Calculated properties

Q: What does r²SCAN+D3(BJ)-ATM give for intermetallic La5Ga [No. 65]?
A: The unit cell volume is 377.1 Å³ and the number of atoms in the cell is 12.

Q: What does r²SCAN+U give for potassium copper oxide (KCuO2) [No. 63]?
A: The unit cell volume (Z = 4) is 276.2 Å³.

Q: What does r²SCAN+SOC give for Ti4CN3 [No. 65]?
A: The unit cell volume (16 atoms) is 154.1 Å³.

Task: estimate the PET-OMat-S (machine-learned potential) result for heazlewoodite-type Ni3Se2.
Answer: unit cell volume (hexagonal axes, Z = 3) 227.9 Å³

Q: What does r²SCAN give for Ta2V3Si [P63/mmc]?
A: The unit cell volume is 174.6 Å³ and the number of atoms in the cell is 12.

Q: What does PET-OMat-S (machine-learned potential) give for tin oxide (SnO2) [No. 154]?
A: The unit cell volume is 162.1 Å³, the number of atoms in the cell is 9 and the volume per atom is 18.01 Å³.

Task: estimate the r²SCAN result for magnesium zinc molybdenum nitride (MgZnMo2N4) [No. 164].
Answer: unit cell volume (8 atoms) 79.03 Å³

Task: estimate the r²SCAN+D4 result for tetragonal SiS2 [I-42d].
Answer: unit cell volume 260.3 Å³, number of atoms in the cell 12 and volume per atom 21.69 Å³

Q: What does LDA give for CaCdLi10 [P6/mmm]?
A: The unit cell volume (Z = 1) is 238.2 Å³.

Task: estimate the r²SCAN0 result for alpha-Na2MoO4.
Answer: unit cell volume 734.7 Å³ and number of atoms in the cell 56

Task: estimate the HSE06 result for double perovskite NiMnIn2O6.
Answer: unit cell volume (Z = 2) 206.6 Å³

Task: estimate the optPBE-vdW result for MnAlSi [I4mm].
Answer: unit cell volume 73.95 Å³ and number of formula units Z 2

Task: estimate the r²SCAN result for silver gold zinc chloride (AgAuZnCl4) [No. 82].
Answer: unit cell volume 376.7 Å³, number of atoms in the cell 14 and volume per atom 26.90 Å³

Q: What does PET-MAD-S 1.6+D3(BJ) (machine-learned potential) give for WSeTe [No. 187]?
A: The unit cell volume (6 atoms) is 138.2 Å³.

Task: estimate the r²SCAN result for stannite Cu2ZnGeS4 [No. 121].
Answer: unit cell volume (16 atoms) 296.1 Å³

Q: What does r²SCAN+D3(BJ) give for lithium sulfide (LiS8) [No. 12]?
A: The unit cell volume (Z = 2) is 371.4 Å³.

Q: What does r²SCAN give for barium nickel plutonium sulfide (BaNiPuS4) [No. 2]?
A: The unit cell volume is 330.5 Å³, the number of atoms in the cell is 14 and the volume per atom is 23.61 Å³.

Task: estimate the HSE06 result for yttrium scandium gallium nitride (Y3Sc3Ga2N8) [No. 160].
Answer: unit cell volume (hexagonal axes, 48 atoms) 574.7 Å³

Q: What does r²SCAN give for Co2NbAl [P63/mmc]?
A: The unit cell volume (8 atoms) is 109.2 Å³.

Task: estimate the r²SCAN+rVV10 result for half-Heusler ZrNiSn [No. 216].
Answer: unit cell volume (12 atoms) 226.3 Å³

Task: estimate the r²SCAN result for CdPb4S4Se [No. 160].
Answer: unit cell volume (hexagonal axes, Z = 3) 775.5 Å³

Q: What does MACE-MPA-0 (machine-learned potential) give for zirconium manganese oxide (ZrMnO4) [No. 14]?
A: The unit cell volume is 138.8 Å³ and the number of atoms in the cell is 12.

Q: What does GGA-PBEsol give for MgSO4 [Pmn21]?
A: The unit cell volume (Z = 2) is 129.4 Å³ and the volume per atom is 10.79 Å³.

Q: What does r²SCAN give for intermetallic CoIn2 [No. 225]?
A: The unit cell volume is 240.8 Å³ and the number of formula units Z is 4.

Q: What does GGA-PBEsol give for titanium carbide (Ti2C) [No. 166]?
A: The unit cell volume (hexagonal axes, 9 atoms) is 115.5 Å³.

Task: estimate the GGA-PBEsol result for Y3AgAu2Cu3In3 [No. 44].
Answer: unit cell volume 457.5 Å³ and number of formula units Z 2

Task: estimate the r²SCAN-L result for intermetallic SrLaAuIn [No. 216].
Answer: unit cell volume 477.5 Å³ and number of formula units Z 4

Task: estimate the HSE06 result for intermetallic Cu2In [No. 129].
Answer: unit cell volume 96.06 Å³ and number of atoms in the cell 6

Q: What does r²SCAN+rVV10 give for As4O8 [No. 15]?
A: The unit cell volume (48 atoms) is 699.4 Å³.

Task: estimate the r²SCAN+rVV10 result for CuAl2Sn2P5 [I4/mmm].
Answer: unit cell volume 356.0 Å³ and number of formula units Z 2

Q: What does MACE-MPA-0 (machine-learned potential) give for titanium gallium oxide (Ti3GaO) [No. 63]?
A: The unit cell volume is 271.5 Å³ and the number of atoms in the cell is 20.

Q: What does GGA-PBEsol give for NiSeO [No. 198]?
A: The unit cell volume is 149.1 Å³ and the number of atoms in the cell is 12.